PBEsol run on spinel CuRh2Se4 finished: volume of the conventional unit cell (Z = 8) = 1070 Å³, volume per atom = 19.10 Å³
SCAN+rVV10 run on Bi2S2BrCl [Pmm2, orthorhombic] finished: unit cell volume = 175.0 Å³, number of formula units Z = 1
r2SCAN+rVV10 run on MgPbO2 [P4mm] finished: conventional cell volume (4 atoms) = 68.69 Å³
LDA run on hcp Re [P63/mmc] finished: unit cell volume (2 atoms) = 28.57 Å³, volume per atom = 14.29 Å³
PBEsol run on Nb5Si3 (pentaniobium trisilicide) [I4/mcm, tetragonal] finished: volume of the unit cell (Z = 4) = 506.2 Å³, volume per atom = 15.82 Å³
rev-vdW-DF2 run on SiSe2 (silicon diselenide) [Ibam, orthorhombic] (remark: doubtful: it relaxed to a cell whose proportions differ from the given one's by over 8%) finished: cell volume (12 atoms) = 331.9 Å³, volume per atom = 27.66 Å³
HSE06 run on MgLa2YN [P4/mmm, tetragonal] finished: unit cell volume = 128.3 Å³, number of atoms in the cell = 5, volume per atom = 25.66 Å³
PBEsol run on SbAsN6 [R3] finished: cell volume V (hexagonal axes) = 280.7 Å³, number of formula units Z = 3, volume per atom = 11.70 Å³
r2SCAN+rVV10 run on Pd2PtBi2Sb [P63/mmc, hexagonal] finished: conventional cell volume (Z = 2) = 261.6 Å³, volume per atom = 21.80 Å³
SevenNet-l3i5 (machine-learned potential) run on Cs3OI [P63/mmc, hexagonal] finished: conventional cell volume = 426.7 Å³, number of atoms in the cell = 10, volume per atom = 42.67 Å³
PET-OMAD-S (machine-learned potential) run on simple cubic tin finished: volume of the unit cell (1 atom) = 27.82 Å³
revPBE run on AgHfS2 [R3m] finished: volume of the conventional unit cell (hexagonal axes, 12 atoms) = 241.6 Å³
HSE06 run on Sr2CdP2 [Cmc21, orthorhombic] finished: unit cell volume = 541.2 Å³, number of atoms in the cell = 20
PBEsol run on InGa3As4 [Amm2, orthorhombic] finished: volume of the conventional unit cell (16 atoms) = 405.6 Å³
GFN1-xTB (tight binding) run on NbSi5C6 [P3m1, trigonal] finished: conventional cell volume = 140.5 Å³, number of formula units Z = 1
PBE run on BaCa2As2 [P-3m1] finished: volume of the unit cell = 169.2 Å³, number of formula units Z = 1